Simulation summary

formula, space group, theory, result
LiThRhGe2, I-4m2, r2SCAN, formation energy -0.78 eV/atom
SnAsTe3, R3m, r2SCAN+rVV10, states at Fermi level with spin-orbit coupling 0.46 per eV per atom